DFT-PBEsol gives LaAlSe2 (#8) (3 GPa) an atomic volume of 22.9 Å³ per atom.

SevenNet-l3i5 (machine-learned potential) gives HfCr2SiC4 (#156) a lowest optical phonon frequency at Γ (imaginary shown as negative) of 51.09 1/cm.

r2SCAN+rVV10 predicts that Cs2Li2GeCl6 (#12) has a splitting of the top two valence bands of 1.40 eV.

r2SCAN+rVV10 gives Na4CP2O7·2H2O (#81) a 2p-projected electron count per O site in the occupied bands of 5.0 and an O 2p-band center vs. VBM (occupied states) of -3.54 eV.

DFT-r2SCAN predicts that Ho2Nb3Ge4 (#62) has an average Ho Bader charge of 1.47 e, an average Nb Bader charge of 0.77 e and an average Ge Bader charge of -1.32 e.

DFT-PBEsol predicts that GeSi9C2 (Pmm2) (+0.8% uniaxial strain along [100]) has a lowest optical phonon frequency at Γ (imaginary shown as negative) of 78.79 1/cm.

r2SCAN with HSE06 band edges gives Y2In in contact with AlN (000-1) (remark: this method failed its lab check) an electron injection barrier of 2.77 eV and a hole injection barrier of 2.84 eV.

DFT-r2SCAN gives Sr2AlGe2 (#12) a bulk modulus of 41 GPa.

r2SCAN+rVV10 predicts that Pnma Pd3B(110) on P-3m1 Ni2In3(01-11) has a work of separation of 2.84 J m⁻², a d_min (film–substrate) of 1.93 Å and a work function difference (Pd3B minus Ni2In3) of 0.45 eV.

OFR2 predicts that La4Al3In (#12) (remark: doubtful: it includes the strain energy of another functional's geometry) has a formation energy of -0.49 eV atom⁻¹.

DFT-r2SCAN gives CrRhAl2 (Fm-3m) a formation energy of -0.67 eV atom⁻¹.

DFT-HSE06 predicts that SrHCl (P4/nmm) has a calculated direct band gap of 5.05 eV and a calculated fundamental gap including spin–orbit effects of 5.05 eV.

r2SCAN+U predicts that CrVO3 (#161) has an electron band mass of 8.60 mₑ.

DFT-r2SCAN predicts that Mn4Fe3Ga2 (P-1) has a net magnetization of 0.00 μB per atom.

DFT-r2SCAN predicts that SrCaRhCu (#38) has an elastic constant C11 of 71.4 GPa, an elastic constant C12 of 21.5 GPa, an elastic constant C13 of 33.9 GPa, an elastic constant C22 of 62.0 GPa, an elastic constant C23 of 29.7 GPa and an elastic constant C33 of 55.4 GPa.

HSE06 + SOC predicts that electrons in Ca2MgSb2 (Cmc21) has a peak relaxation-time-normalized power factor at 300 K of 3.9 ×10¹⁰ W/(m K² s), a peak relaxation-time-normalized power factor at 600 K of 10 ×10¹⁰ W/(m K² s) and a peak relaxation-time-normalized power factor at 900 K of 19 ×10¹⁰ W/(m K² s).

DFT-HSE06 gives Sr2NiPd3As4 (#115) a calculated band-gap energy of 0.00 eV.

DD-RSH-CAM predicts that the point defect Hg_Cd in HgCdS2 (#31) has an ε(2+/0) − E_v of 0.21 eV and an E_c − ε(2+/0) of 1.39 eV.

DFT-r2SCAN gives LiCa2MnH6 (#225) a position of the highest-frequency peak in the hydrogen NQR spectrum of 0.047 MHz.

r2SCAN+rVV10 predicts that ScOBr (Pmmn) (at 600 K) has a frequency at which the normalised accumulated lattice thermal conductivity for 100 nm crystallites reaches 50% of 151 1/cm and a frequency at which the normalised accumulated lattice thermal conductivity for 100 nm crystallites reaches 90% of 474 1/cm.

DFT-r2SCAN predicts that Dy2Zn(SO4)2(TeO3)2 (#2) (at a temperature of 300 K) has a phonon frequency at which cumulative κ_lat reaches 50% of the total of 42 1/cm.

DFT-r2SCAN predicts that Al2Hf5N3 (#166) has an elastic constant C11 of 358 GPa, an elastic constant C12 of 87.8 GPa, an elastic constant C13 of 108 GPa, an elastic constant C33 of 308 GPa, an elastic constant C44 of 142 GPa and an elastic constant C14 of -5.0 GPa.

DFT-r2SCAN predicts that NbWNi6 (Pmm2) has a V_zz at the Nb nucleus of 3.93 ×10²¹ V/m², a Nb-site field-gradient asymmetry parameter of 0.31, a magnitude of the Nb quadrupole coupling constant of 30.4 MHz, a position of the highest-frequency peak in the niobium NQR spectrum of 5.02 MHz, a V_zz at the W nucleus of 7.90 ×10²¹ V/m² and a W-site field-gradient asymmetry parameter of 0.76.

r2SCAN+rVV10 gives the Si2N2O (110) (Cmc2_1)/Cu (100) (Fm-3m) interface (remark: this method missed its lab check) an ion-clamped dielectric constant of the film perpendicular to its plane of 3.20.

r2SCAN shifted to the HSE06 gap + SOC predicts that RaPbBr4 (#123) has a lowest photon energy with direct absorption coefficient α_dir ≥ 1 μm⁻¹ of 3.17 eV, a calculated energy difference ΔE (absorption onset minus band gap) of 0.13 eV, a lowest photon energy with direct absorption coefficient α_dir ≥ 10 μm⁻¹ of 3.83 eV, an absorption coefficient at 589 nm from direct transitions of 0.00 per μm and a maximum theoretical PV efficiency for a 0.5-micrometer-thick absorber (direct absorption only) of 3.0 %.

HSE06 + SOC gives the InP0.125Sb0.875/Cd0.875Mg0.125S0.1875Te0.8125 heterojunction, pseudomorphic on InP0.125Sb0.875(110) (remark: this method failed a lab check: barrier for electrons) a conduction band step from InP0.125Sb0.875 to Cd0.875Mg0.125S0.1875Te0.8125 of 0.387 eV.

r2SCAN+rVV10 predicts that Y2InSe (R-3m) has an unscreened Drude plasma frequency ħω_p of 3.69 eV, an unscreened plasma energy (minimum over polarisation directions) of 3.48 eV, a position of the lowest plasmon resonance of 12.80 eV, a localized surface plasmon resonance quality factor −ε_1/ε_2 at 633 nm of 0.22, a solar absorptance at zero transmittance of 49 % and a fraction of daylight transmitted by a 10-nm-thick film of 37 %.

strained cells' stresses (r2SCAN) predicts that Sc2O3 (#167) has a longitudinal elastic constant supplied to AMSET of 308 GPa.

r2SCAN+rVV10 predicts that Ba2AgAuP2 (#187) has a DOS at the Fermi level of 0.018 per eV per atom.

r2SCAN + SOC predicts that CdAl4P4Se (#160) has a spin splitting of the valence band of 0.00 meV and a conduction-band spin splitting of 0.00 meV.

r2SCAN+rVV10 gives the AlInN2 (100) (Pmc2_1) [wurtzite (11-20)]/LuVO4 (110) (I4_1/amd) interface a work of separation of 1.78 J m⁻², a d_min (film–substrate) of 1.78 Å and an interfacial dipole shift of 0.68 eV.

r2SCAN shifted to the HSE06 gap predicts that Sr3Si4 (#136) has a calculated energy difference ΔE (absorption onset minus band gap) of 0.28 eV, a lowest photon energy with direct absorption coefficient α_dir ≥ 10 μm⁻¹ of 0.84 eV, an absorption coefficient at 589 nm from direct transitions of 46 per μm and a maximum theoretical PV efficiency for a 0.5-micrometer-thick absorber (direct absorption only) of 7.4 %.